[DFT (r2SCAN)] MgNi5Ga2 (I4/mmm): energy above the convex hull = 92 meV atom⁻¹, cohesive energy (E_coh) = 4.06 eV per atom, density of states at the Fermi level = 0.53 per eV per atom, band value of the electronic specific heat coefficient = 10.00 mJ/(mol K²), crystallographic density D_x = 8.04 g/cc
[DFT (r2SCAN)] tetragonal Ba2Cu3O2Se2 (I4/mmm, No. 139): energy above the convex hull = 20 meV atom⁻¹, cohesive energy (E_coh) = 4.40 eV per atom, density of states at the Fermi level = 0.24 per eV per atom, band value of the electronic specific heat coefficient = 5.13 mJ/(mol K²), crystallographic density D_x = 6.57 g/cc
[r2SCAN+rVV10] monoclinic Y4SbPTe2 (P2/m, No. 10): energy above the convex hull = 29 meV atom⁻¹, cohesive energy (E_coh) = 5.24 eV per atom, density of states at the Fermi level = 0.40 per eV per atom, band value of the electronic specific heat coefficient = 7.52 mJ/(mol K²), crystallographic density D_x = 5.75 g/cc, formation energy per atom including spin-orbit coupling = -1.649 eV per atom
[DFT (r2SCAN)] rhombohedral Zr2CuZn16 (R3m, No. 160): energy above the convex hull = 9 meV atom⁻¹, cohesive energy (E_coh) = 2.24 eV per atom, density of states at the Fermi level = 0.21 per eV per atom, band value of the electronic specific heat coefficient = 9.5 mJ/(mol K²), crystallographic density D_x = 7.77 g/cc
[DFT (r2SCAN)] cubic Sc2RhAl (Fm-3m, No. 225): energy above the convex hull = 85 meV atom⁻¹, cohesive energy (E_coh) = 4.98 eV per atom, density of states at the Fermi level = 0.51 per eV per atom, band value of the electronic specific heat coefficient = 4.80 mJ/(mol K²), crystallographic density D_x = 5.07 g/cc
[r2SCAN+rVV10] rhombohedral (O2)PtF6 (R-3, No. 148): energy above the convex hull = 0.0 meV atom⁻¹, cohesive energy (E_coh) = 2.93 eV per atom, density of states at the Fermi level = 0.41 per eV per atom, band value of the electronic specific heat coefficient = 8.82 mJ/(mol K²), crystallographic density D_x = 4.71 g/cc, formation energy per atom including spin-orbit coupling = -1.060 eV per atom
[DFT (r2SCAN)] Heusler Ru2MnGa: energy above the convex hull = 0.0 meV atom⁻¹, cohesive energy (E_coh) = 5.00 eV per atom, density of states at the Fermi level = 0.43 per eV per atom, band value of the electronic specific heat coefficient = 4.08 mJ/(mol K²), crystallographic density D_x = 10.25 g/cc
[DFT (r2SCAN)] orthorhombic ZrCuZn2 (Cmcm, No. 63): energy above the convex hull = 22 meV atom⁻¹, cohesive energy (E_coh) = 3.41 eV per atom, density of states at the Fermi level = 0.49 per eV per atom, band value of the electronic specific heat coefficient = 4.60 mJ/(mol K²), crystallographic density D_x = 7.70 g/cc
[r2SCAN+rVV10] monoclinic La4RuSe2S (P2/m, No. 10): energy above the convex hull = 37 meV atom⁻¹, cohesive energy (E_coh) = 5.78 eV per atom, density of states at the Fermi level = 0.71 per eV per atom, band value of the electronic specific heat coefficient = 13.36 mJ/(mol K²), crystallographic density D_x = 6.41 g/cc
[DFT (r2SCAN)] rhombohedral LaZn9In2 (R-3m, No. 166): energy above the convex hull = 120 meV atom⁻¹, cohesive energy (E_coh) = 1.97 eV per atom, density of states at the Fermi level = 0.31 per eV per atom, band value of the electronic specific heat coefficient = 8.8 mJ/(mol K²), crystallographic density D_x = 7.48 g/cc
[DFT (r2SCAN)] orthorhombic LaGa2Al (Cmcm, No. 63): energy above the convex hull = 62 meV atom⁻¹, cohesive energy (E_coh) = 3.91 eV per atom, density of states at the Fermi level = 0.29 per eV per atom, band value of the electronic specific heat coefficient = 2.72 mJ/(mol K²), crystallographic density D_x = 5.80 g/cc
[r2SCAN+rVV10] rhombohedral BaHf4Te8 (R-3m, No. 166): energy above the convex hull = 39 meV atom⁻¹, cohesive energy (E_coh) = 4.86 eV per atom, density of states at the Fermi level = 0.33 per eV per atom, band value of the electronic specific heat coefficient = 10.1 mJ/(mol K²), crystallographic density D_x = 6.76 g/cc, formation energy per atom including spin-orbit coupling = -1.085 eV per atom
[DFT (r2SCAN)] monoclinic Ta11Al4 (P2/m, No. 10): energy above the convex hull = 26 meV atom⁻¹, cohesive energy (E_coh) = 7.01 eV per atom, density of states at the Fermi level = 0.64 per eV per atom, band value of the electronic specific heat coefficient = 22.6 mJ/(mol K²), crystallographic density D_x = 13.42 g/cc, formation energy per atom including spin-orbit coupling = -0.225 eV per atom
[DFT (r2SCAN)] rhombohedral Pu2Rh3Si (R-3m, No. 166): energy above the convex hull = 0.0 meV atom⁻¹, cohesive energy (E_coh) = 5.47 eV per atom, density of states at the Fermi level = 0.75 per eV per atom, band value of the electronic specific heat coefficient = 10.62 mJ/(mol K²), crystallographic density D_x = 13.28 g/cc, formation energy per atom including spin-orbit coupling = -0.916 eV per atom
[DFT (r2SCAN)] orthorhombic La2Pd5Zn4 (Fmmm, No. 69): energy above the convex hull = 40 meV atom⁻¹, cohesive energy (E_coh) = 3.79 eV per atom, density of states at the Fermi level = 0.41 per eV per atom, band value of the electronic specific heat coefficient = 10.8 mJ/(mol K²), crystallographic density D_x = 8.52 g/cc
[DFT (r2SCAN)] orthorhombic La4AgGeO (Cmcm, No. 63): energy above the convex hull = 74 meV atom⁻¹, cohesive energy (E_coh) = 4.83 eV per atom, density of states at the Fermi level = 0.63 per eV per atom, band value of the electronic specific heat coefficient = 10.29 mJ/(mol K²), crystallographic density D_x = 6.51 g/cc